First-principles data

- C₁₂H₁₃FO₄ (space group P2₁, No. 4): r2SCAN+rVV10 m_e* 7.40 m0
- Li₃Mn₃Ti₂O₁₀ (space group P-1, No. 2): r2SCAN+U shifted to the HSE06 gap photon energy at which the direct absorption coefficient reaches 1 μm⁻¹ 2.96 eV, theoretical excess of the optical onset over the energy gap 0.07 eV, photon energy at which the direct absorption coefficient reaches 10 μm⁻¹ 3.34 eV, direct optical absorption coefficient α at λ = 589 nm 0.00 per μm, η_max of an ideal 0.5 μm thick solar cell (direct transitions only) 4.9 %
- Fm-3m Yb(110) on Im-3m W(110): r2SCAN+rVV10 ideal work of separation 2.73 J m-2, shortest interfacial contact distance 2.74 Å, contact potential V_c -2.18 eV
- CdBi₂HfO₆ (space group R3, No. 146): GGA-PBEsol bulk elastic modulus 99 GPa
- MnCoRuSn (space group Pmmm): HSEsol V/N 15 A^3/atom
- NbWNi₁₄ (space group P4/mmm, No. 123): r²SCAN spontaneous magnetization 0.25 T, spin polarization P at the Fermi energy -81 %
- Ti3Ru4 (space group I4/mmm), on the lattice of Ti3Cu4: BEEF-vdW DOS within ~0.2 eV of E_F 1.018 states/eV per atom
- Sc₂Ir₃PtSi₄ (space group P-4m2, No. 115): r²SCAN ε_1 at 633 nm -4.0, optical dielectric constant (imaginary part, 633 nm) 14
- Ba₂Si₃O₈ (space group P2₁, No. 4): r²SCAN dominant Raman mode frequency 1064 cm^-1, percentage of the total Raman spectral area in the strongest line 11, absolute Raman efficiency of the dominant peak 14 ×10⁻⁹ per cm per sr, Raman efficiency (total) 130 ×10⁻⁹ per cm per sr, average ion-clamped dielectric constant 2.68
- Mn₃Fe₂Ni₂ (space group R3m, No. 160): r²SCAN ΔE_f 0.5 eV/atom
- CoGa₃ (space group P4₂/mnm, No. 136): r²SCAN mean Co Bader volume 12.9 Å^3, mean Ga Bader volume 16.1 Å^3
- MoRhNi (space group P63/mmc), on the lattice of TaRhNi: HSE (remark: doubtful) lowest zone-center optical phonon frequency (negative if imaginary) -47.27 cm^-1